DFT results

Na2Ag2CdBr6 (C2/m); r2SCAN+rVV10; electron effective mass 0.33 mₑ
Ti6O (P-31c), (2-1-12) surface; r2SCAN; electron work function 3.99 eV
LaTe₂O₅Br (I4/mmm); r2SCAN+rVV10; energy above hull (E_hull) 0.0 meV/atom; E_coh 4.70 eV atom⁻¹; density 6.69 g/cc; ΔEf with SOC -1.917 eV atom⁻¹
Ca₃Ga₃TaSi₂O₁₄ (P321), Ga/Si site exchange, charge: 0; r2SCAN; formation energy of a close antisite pair 1.04 eV
Cs₂S₃ (cesium sulfide) (Cmc2₁); r2SCAN+rVV10; rms displacement of Cs along the a axis at 298 K 0.185 Å; root-mean-square displacement of cesium atoms along b at 298 K 0.159 Å; square root of the c-axis mean-square displacement (MSD) of Cs at 298 K 0.179 Å; rms displacement of S along the a axis at 298 K 0.166 Å; root-mean-square displacement of sulfur atoms along b at 298 K 0.173 Å; square root of the c-axis mean-square displacement (MSD) of S at 298 K 0.180 Å
K₄AuHCl₂ (P2/m); r2SCAN+rVV10; electron effective mass 0.57 mₑ
InGaZnO₄ (indium gallium zinc oxide) (P2/m), Sn_Ga-W_In associate, long-range-ordered alloy; PBE0 (remark: Sn_Ga–W_In(+3) can rearrange into a lower defect); E_bind (Sn_Ga⁺¹ + W_In⁺² → (Sn_Ga–W_In)⁺³, isolated defects minus complex) -0.55 eV
C₄H₁₀N₄Te₂ (P1̄), 4 GPa; r2SCAN+D3(BJ)-ATM; hole effective mass (harmonic mean over directions) 1.185 mₑ
intermetallic Sc₅RuIr₄ (P4/mmm); r2SCAN; electric field gradient Vzz at Ru 2.25 ×10²¹ V/m²; asymmetry parameter of the electric field gradient at Ru 0.00; unsigned quadrupole coupling constant (QCC) of Ru 25.0 MHz; highest Ru NQR frequency 7.51 MHz
Sr2IrAuAl4 (Amm2); r2SCAN; volume-specific absorption cross-section σ_abs/V of a small sphere in H₂O (400–700 nm) 24 μm²/μm³; volume-specific absorption cross-section σ_abs/V of a small sphere in H₂O (700–1350 nm) 6.8 μm²/μm³
intermetallic LaIr₂Ga₂ (I4/mmm); PBEsol (remark: without LO-TO splitting); highest Γ-point phonon frequency 250 cm-1
chursinite (Hg₃AsO₄); r2SCAN; rigidity modulus 15.2 GPa; Young's modulus (Y) 40.1 GPa; Poisson ratio 0.32; density 8.82 g/cc; bulk modulus B 35.1 GPa; universal anisotropy index A^U 1.9
intermetallic MgLaAu₂Zn₂ (P3̄m1); PBEsol (remark: without LO-TO splitting); highest Γ-point phonon frequency 217 cm-1
intermetallic LaNiPtAl (R3m); r2SCAN; (ρλ)_max (worst transport axis) 16.9 ×10⁻¹⁶ Ω m²
PbS (lead sulfide) (C2/c); r2SCAN+rVV10; E_f -0.63 eV atom⁻¹; vs measured: PbS (galena, Fm-3m): formation enthalpy -98.3 kJ/mol, or -0.509 eV/atom (298.15 K)
AlSn3Sb3 (R3m); r2SCAN+rVV10; density 5.67 g/cc; formation energy ΔEcp relative to the most competing phases 108 meV/atom; E_coh 3.19 eV atom⁻¹; N(EF) 0.33 per eV per atom
CdZn4O5 (I-4m2), Cl on O's site, site 4f at 0 0.5 0.06; r2SCAN with HSE06 band edges (remark: further charges may be stable); trap level Et − Ev (+1/0) 1.86 eV; trap depth Ec − Et (+1/0) 0.02 eV
ZnRh₂Te₄ (zinc rhodium telluride) (Fd3̄m); r2SCAN+rVV10; F_vib(50 K) 27 meV/atom; F_vib(100 K) 22 meV/atom; F_vib(200 K) 1 meV/atom; F_vib(298 K) -32 meV/atom; F_vib(600 K) -175 meV/atom; F_vib(1000 K) -424 meV/atom
PbBrI (R3̄m); r2SCAN+D3(BJ); average volume per atom 39.2 A^3/atom
Rb2UBr6 (Fm-3m); HSE06; largest magnitude of the magnetisation integrated over one U-centred atomic sphere 1.93 μB
CrGa2As2 (Ibam), on the lattice of CrGa2Sb2; PBEsol; theoretical band gap Eg 0.00 eV
KNp₂Te₆ (potassium neptunium telluride) (Immm); PBEsol; E_f -0.54 eV atom⁻¹
Ti2CoAl3 (R-3m), on the lattice of Ti2AgAl3; TM; density of states within about 0.2 eV of the Fermi energy 1.025 states/eV per atom
ordered Si₀.₅Ge₀.₅ (Pmma); HSE06; theoretical max. energy gap near EF 0.917 eV; theoretical electronic gap between occupied and empty levels 0.917 eV; vs measured: Si0.5Ge0.5 (alloy, amorphous): optical gap 1.45 eV (film, hydrogenated a-Si,Ge:H, about 50 at.% Ge, glow discharge, Tauc plot)